DFT results

Ti2SiAs3 in P-4m2, tetragonal, neutral silicon vacancy (V_Si), supercell of 24 atoms by optB86b-vdW → mean density of states in a window of roughly ±0.4 eV centred on E_F 0.378 states/eV per atom
AgCuHgHfS4 in I-4 by PET-OMAD-S (machine-learned potential) → G_Hill 14.94 GPa, Young's modulus (Voigt–Reuss–Hill average) 41.80 GPa, elastic tensor component C11 83.74 GPa, elastic tensor component C12 64.39 GPa, elastic tensor component C13 61.51 GPa, elastic tensor component C33 79.18 GPa
SrNb2Ir2 in I4/mmm, tetragonal by r²SCAN → strontium 4d density of states at the Fermi energy per eV per strontium atom 0.44, niobium 4d density of states at the Fermi energy per eV per niobium atom 0.68, iridium 5d density of states at the Fermi energy per eV per iridium atom 0.18
SrCrF6 in Fm-3m, cubic by r2SCAN+U shifted to the HSE06 gap → direct optical absorption onset E_onset at 10 μm⁻¹ 5.44 eV, optical absorption coefficient for vertical transitions at a wavelength of 589 nm 0.00 per μm, η_max of an ideal 0.5 μm thick solar cell (direct transitions only) 0.6 %
Co2PdTe4 in Fd-3m, cubic by the Boltzmann equation for a metal (r2SCAN, scaled by Ziman's formula, with PBEsol's spin-orbit correction) → phonon contribution to the resistivity at 77 K from Ziman's formula with the r2SCAN functional and any spin-orbit coupling (SOC) correction 10.72 μΩ-cm
GdCu2In, thin (110)-oriented layer, t ≈ 9 Å, outermost Gd atoms replaced with Lu by HSE → calculated E_g 0.0 eV
ThRhSb in F-43m, cubic by r2SCAN+rVV10 → √⟨u²⟩ per Cartesian component for Th at 0 K 0.028 Å, √⟨u²⟩ per Cartesian component for Rh at 0 K 0.041 Å, √⟨u²⟩ per Cartesian component for Sb at 0 K 0.034 Å
LaLuO3 (lanthanum lutetium oxide) in P-6m2, hexagonal by LDA → hole effective mass (harmonic mean over directions) 1.733 m_0
Zn4InSn in F-43m, cubic by r²SCAN → 3d orbital population per Zn atom (occupied states) 10, occupied Zn 3d band centre relative to E_F -7.94 eV, 5s orbital population per In atom (occupied states) 1.6, occupied In 5s band centre relative to E_F -5.07 eV, 5p orbital population per In atom (occupied states) 2.6, occupied In 5p band centre relative to E_F -4.16 eV
BaNi4P2 in R-3m, rhombohedral by r²SCAN → lightness in the CIE L*a*b* color space 74, color coordinate a* 6, CIELAB yellow-blue coordinate b* 9, chroma in the CIE L*a*b* colour space 11
Mn3RhPd2 in C2/m, monoclinic by r²SCAN → bulk modulus B 149 GPa
Er3Ag3Ga8 in Immm by r²SCAN → erbium phonon band centre 89 1/cm, silver phonon band centre 106 1/cm, gallium phonon band centre 151 1/cm
In4Ga4As3Sb5 in P1, P substituting for As (site 2 of 2), 1 in 6 by GGA-PBEsol → calculated energy gap between occupied and unoccupied states 0.000 eV
CaCuAu11 in C2/m by r²SCAN → average interband ε₂ between 800 and 2500 nm 41
Ti2TaZn3 in P4/mmm, tetragonal by r²SCAN → plasma energy 4.69 eV, Fermi velocity v_F (rms) 5.30 ×10⁵ m/s, figure of merit ρ_0λ 12.5 ×10⁻¹⁶ Ω m², smallest principal plasma frequency 3.13 eV, max. plasma freq. 5.30 eV, best-axis ρλ 9.75 ×10⁻¹⁶ Ω m²
BaSrHfS4 in Cmmm, orthorhombic, -0.5% (001) biaxial strain by GGA-PBEsol → calculated E_g 0.5 eV
Li2S (dilithium sulfide) in Pnma, orthorhombic, T = 300 K by r²SCAN → phonon thermal conductivity 1.9 W/(m·K), κ_L (isotopically pure) 1.9 W/(m·K), lattice thermal conductivity κ_L for 100 nm grains 1.7 W/(m·K), lattice thermal diffusivity (D_lat) 0.77 mm²/s, isochoric heat capacity Cv 2.44 MJ/(m³ K), specific-heat-weighted anharmonic phonon linewidth in percent of frequency 7.1
Ni4Au in R-3m, rhombohedral by EAM (force field) → mean atomic volume 12 Å^3/atom
Na4Al3Si9O24Cl in P1, triclinic by r²SCAN → 3p orbital population per Cl atom (occupied states) 5.8, chlorine 3p band centre (filled states only, valence band top at zero) -0.30 eV
LiCoO2(0001) grown on MoSe2(0001) by r2SCAN+rVV10 with HSE06 band edges → valence band lineup (film measured from the substrate) -0.583 eV, conduction band lineup (film measured from the substrate) 2.27 eV
Th7Ru3 in P63mc by r²SCAN → plasma energy 2.07 eV, Fermi velocity v_F (rms) 2.18 ×10⁵ m/s, figure of merit ρ_0λ 27.1 ×10⁻¹⁶ Ω m², smallest principal plasma frequency 1.80 eV, max. plasma freq. 2.20 eV, best-axis ρλ 24.6 ×10⁻¹⁶ Ω m²
C2H12F6N6Ti in C2/m, monoclinic, -1.2% (001) biaxial strain by evGW@r2SCAN → calculated minimum direct energy gap 8.704 eV
AgCo4Ni3 in P3m1, trigonal, -2.25% biaxial strain parallel to (0001), zero out-of-plane strain by r²SCAN → calculated E_g 0.0 eV
Ba2SrW2O9 in R-3m, rhombohedral by HSE (remark: doubtful: it includes the strain energy of another functional's geometry) → excess enthalpy over a mechanical mixture of R-3m Ba3W2O9 and R-3m Sr3W2O9 -8.704 meV/atom
CoNi2, thin (0001)-oriented layer, t_film ≈ 12 Å, surface ∥ parent {111}_cubic, outermost Ni → Cu by MVS → magnetic moment per atom 0.9 μ_B/atom
Rb2Mn3O4 in C2/c by r2SCAN+U → stiffness matrix element C46 6.4 GPa
Pt3Fe2Ni2 in Imm2, orthorhombic, at 15 gigapascals by PBEsol+DMFT → maximum long-time d-shell magnetic moment in the paramagnetic phase 2.124 μB, largest instantaneous d-shell magnetic moment 2.547 μB
Cd2Mn2SSe3 in P1, triclinic, uniaxial strain ∥ [001]: +2.4%, transverse dimensions constant by r²SCAN → magnetic moment per atom 0.0 μ_B/atom
Na8GdGa4AlGe6O24(BH4)2 in P-4, tetragonal by r²SCAN → crystallographic density D_x 3.23 g/cm^3, energy above the convex hull of competing phases 107 meV/atom, cohesive energy 4.54 eV atom⁻¹
Tl2InSn2Cl7 in Imm2 by r2SCAN+rVV10 → hull distance 118 meV/atom, cohesive energy 3.06 eV atom⁻¹, crystallographic density D_x 4.18 g/cm^3, ΔH_f (incl. SOC) -1.069 eV atom⁻¹
HfTiNi2 in P2_1/m, monoclinic by r²SCAN → lightness in the CIE L*a*b* color space 78, color coordinate a* 0.00, CIELAB yellow-blue coordinate b* 2, chroma in the CIE L*a*b* colour space 2
Sr2Ag3InAl4 in P-4m2 by r²SCAN → unscreened Drude ħω_p 5.05 eV, smallest principal Drude plasma energy ħω_p 4.07 eV, lowest plasmon energy 11.81 eV, LSPR quality factor −ε′/ε″ (λ = 633 nm) 0.44, α_s (opaque sample) 34 %, visible light transmission (VLT) through a 10 nm film 31 %